V6Cr5Rh (Immm) was studied in r²SCAN, where its V-3d N(E_F) per eV per V atom equals 0.65, its Cr-3d N(E_F) per eV per Cr atom equals 0.39 and its Rh-4d N(E_F) per eV per Rh atom equals 0.16.
Within r²SCAN, orthorhombic Ni5Ba2Ge3 (Ibam) is found to have a Ba-5d N(E_F) per eV per Ba atom of 0.42, a Ni-3d N(E_F) per eV per Ni atom of 0.70, a Ge-4s N(E_F) per eV per Ge atom of 0.027 and a Ge-4p N(E_F) per eV per Ge atom of 0.54.
tetragonal SnMg2Sr (P4/nmm) was studied in r²SCAN, where its Sr-4d N(E_F) per eV per Sr atom equals 0.25, its Sn-5s N(E_F) per eV per Sn atom equals 0.012 and its Sn-5p N(E_F) per eV per Sn atom equals 0.15.
Within r²SCAN, orthorhombic Ni12B5As (Immm) is found to have a Ni-3d N(E_F) per eV per Ni atom of 0.58, a B-2p N(E_F) per eV per B atom of 0.23, an As-4s N(E_F) per eV per As atom of 0.040 and an As-4p N(E_F) per eV per As atom of 0.44.
Within r²SCAN, MoIr5 (Cmmm) is found to have a Mo-4d N(E_F) per eV per Mo atom of 0.72 and an Ir-5d N(E_F) per eV per Ir atom of 0.59.
orthorhombic Pt2PdB (Cmcm) was studied in r²SCAN, where its Pd-4d N(E_F) per eV per Pd atom equals 0.46, its Pt-5d N(E_F) per eV per Pt atom equals 0.39 and its B-2p N(E_F) per eV per B atom equals 0.15.
hexagonal GaNiTi (P-62m) was studied in r²SCAN, where its Ti-3d N(E_F) per eV per Ti atom equals 0.77, its Ni-3d N(E_F) per eV per Ni atom equals 0.37, its Ga-4s N(E_F) per eV per Ga atom equals 0.014 and its Ga-4p N(E_F) per eV per Ga atom equals 0.095.
Within r²SCAN, monoclinic ScYCa2Se4 (P2/m) is found to have a Ca-3d N(E_F) per eV per Ca atom of 0.28, an Y-4d N(E_F) per eV per Y atom of 0.88, a Sc-3d N(E_F) per eV per Sc atom of 1.60 and a Se-4p N(E_F) per eV per Se atom of 0.058.